DFT results

MgGa2Se4 (magnesium gallium selenide) in P-42m | r2SCAN+rVV10 | elastic tensor component C11: 68.3 GPa | elastic tensor component C12: 49.2 GPa | elastic tensor component C13: 30.2 GPa | elastic tensor component C33: 58.5 GPa | elastic tensor component C44: 25.8 GPa | elastic tensor component C66: 45.0 GPa
La2Ir3Pd2B4 in Fmmm | r2SCAN | elastic tensor component C11: 380 GPa | elastic tensor component C12: 124 GPa | elastic tensor component C13: 117 GPa | elastic tensor component C22: 235 GPa | elastic tensor component C23: 171 GPa | elastic tensor component C33: 282 GPa